Computed values

tetragonal Co-Ni-Pt compound Co2NiPt in #123; r²SCAN; cell volume V (Z = 1) 48.16 Å³
In5GaP4Sb2 in Cm; MACE-MPA-0 (machine-learned potential); unit cell volume 683.0 Å³; number of formula units Z 2; volume per atom 28.46 Å³
orthorhombic magnesium mercury telluride MgHg2Te3 in #44; DFT-LDA; cell volume V 394.4 Å³; number of formula units Z 2; volume per atom 32.86 Å³
rhombohedral Ta-Zr-Pd-Pt compound Ta6Zr6PdPt3 in #146; MACE-MPA-0 (machine-learned potential); conventional cell volume (hexagonal axes) 893.2 Å³; number of atoms in the cell 48
hexagonal zinc tungsten nitride ZnWN2 in #186; GGA-PBEsol; volume of the unit cell (8 atoms) 84.00 Å³
hexagonal In5C3As in #186; r²SCAN; unit cell volume 345.7 Å³; number of atoms in the cell 18
Mg2Ge3S3Se2 in R-3m; BLYP; volume of the unit cell (hexagonal axes, Z = 3) 669.3 Å³; volume per atom 22.31 Å³
tetragonal Hf-Mn-Ga compound HfMnGa2 in #123; r²SCAN; conventional cell volume (Z = 1) 65.56 Å³; volume per atom 16.39 Å³
orthorhombic CdSiN2 in #33; HSEsol; volume of the conventional unit cell (Z = 4) 185.1 Å³
tetragonal Y3Cu2Ge2O4 in #139; r²SCAN+rVV10; cell volume V (Z = 2) 335.5 Å³
cubic lithium borocarbide in #216; r²SCAN; volume of the conventional unit cell (Z = 4) 75.24 Å³
hexagonal La-Ir compound LaIr5 in #191; optB86b-vdW; unit cell volume 106.9 Å³; number of atoms in the cell 6; volume per atom 17.82 Å³
orthorhombic tungsten ruthenium oxide WRuO4 in #65; GGA-PBE; volume of the unit cell (Z = 2) 133.3 Å³
half-Heusler MgNiBi; CHGNet 0.3.0 (machine-learned potential); unit-cell volume (12 atoms) 246.0 Å³
rhombohedral Al2NP in #160; GGA-PBEsol; volume of the unit cell (hexagonal axes) 179.4 Å³; number of atoms in the cell 12; volume per atom 14.95 Å³
SnSi3 in P3m1; r²SCAN; volume of the conventional unit cell 93.83 Å³; number of formula units Z 1
monoclinic gallium bismuth selenide GaBiSe2 in #15; MACE-MPA-0 (machine-learned potential); unit cell volume (16 atoms) 421.3 Å³
Pb3GeSn2S2Se4 in Amm2; SevenNet-0 (machine-learned potential); unit cell volume 662.1 Å³; number of formula units Z 2; volume per atom 27.59 Å³
rhombohedral scandium molybdenum hafnium nitride Sc3MoHf3N8 in #166; MACE-MPA-0 (machine-learned potential); volume of the unit cell (hexagonal axes, Z = 3) 534.1 Å³; volume per atom 11.87 Å³
K2MoOCl5 in I4mm; HSE; unit cell volume 484.2 Å³; number of atoms in the cell 18
Ti4Co2AuIn4 in P2/m; GGA-PBEsol; cell volume (11 atoms) 187.3 Å³; volume per atom 17.03 Å³
monoclinic magnesium alanate in #3; vdW-DF-cx; unit-cell volume (Z = 1) 109.1 Å³
C40 CrSi2 in P6222; HSE; unit cell volume 103.0 Å³; number of formula units Z 3
rhombohedral lithium niobium bromide LiNbBr6 in #148; PW91; unit cell volume (hexagonal axes) 724.4 Å³; number of formula units Z 3; volume per atom 30.18 Å³
monoclinic Cr4SeS7 in #8; rVV10; volume of the conventional unit cell 412.2 Å³; number of formula units Z 2; volume per atom 17.18 Å³
trigonal Pb3P2Se6 in #147; SevenNet-l3i5 (machine-learned potential); unit cell volume (Z = 1) 326.2 Å³; volume per atom 29.66 Å³
Sc2InCl2F5 in Amm2; r²SCAN+rVV10; unit cell volume (20 atoms) 411.4 Å³; volume per atom 20.57 Å³
B2 cesium bromide; PBE+D3(BJ); cell volume V (2 atoms) 79.93 Å³; volume per atom 39.97 Å³
cubic silver niobium selenide Ag3NbSe4 in #215; r²SCAN+rVV10; unit cell volume 229.9 Å³; number of formula units Z 1; volume per atom 28.74 Å³
cubic Rh-Sn compound RhSn in #198; r²SCAN; unit cell volume (Z = 4) 136.9 Å³; volume per atom 17.11 Å³
rhombohedral Li3BO in #166; r²SCAN; cell volume V (hexagonal axes, 60 atoms) 535.2 Å³; volume per atom 8.920 Å³
monoclinic Y2In2SeS5 in #8; r²SCAN+D3(BJ); cell volume V 516.8 Å³; number of formula units Z 2; volume per atom 25.84 Å³